Simulation summary

TiSi<sub>2</sub>O<sub>6</sub> in #5 was studied in rigid-ion Morse (force field), where its volume of the conventional unit cell (Z = 2) equals 258.5 Å³.
HgZnSeTe in #25 was studied in PBEsol, where its volume of the conventional unit cell equals 112.8 Å³, its number of atoms in the cell equals 4 and its volume per atom equals 28.20 Å³.